With r²SCAN+rVV10, we obtain for MoN(101̄0) deposited on InVO₄(011) a shortest distance across of 2.00 Å and an interface dipole of -0.36 eV.

With r²SCAN+rVV10, we obtain for P63/mmc Ti2AlC(0001) on I4/mmm Sr2ZnN2(110) a shortest distance across of 2.04 Å and an interface dipole of 2.55 eV.

Calculations on SrGa₄(112) deposited on SnO(001) with r²SCAN+rVV10 yield a shortest distance across of 2.76 Å and an interface dipole of -0.05 eV.

Calculations on TiSi₂(021) [Cmcm] deposited on Ho₂O₃(110) with r²SCAN+rVV10 yield a shortest distance across of 1.73 Å and an interface dipole of 2.90 eV.

With r²SCAN+rVV10, we obtain for Fm-3m ErSb(100) on Pnma MoO3(100) a shortest distance across of 2.17 Å and an interface dipole of -2.45 eV.

Calculations on Sc₃InN(100) deposited on CdTe(110) with r²SCAN+rVV10 yield a shortest distance across of 2.94 Å and an interface dipole of -0.39 eV.

With r²SCAN+rVV10, we obtain for Ru(101̄0) deposited on monoclinic HfO₂(101̄) a shortest distance across of 2.06 Å and an interface dipole of 0.802 eV.

With r²SCAN+rVV10, we obtain for SiO₂(001) [P4₁2₁2] deposited on PbSe(100) a shortest distance across of 2.23 Å.